First-principles data

At the DFT (r2SCAN) level, EuSb2O4I (P4/mmm, tetragonal) shows a D_calc of 6.78 g cm⁻³, an E_coh of 4.32 eV per atom and a N(EF) of 0.42 per eV per atom.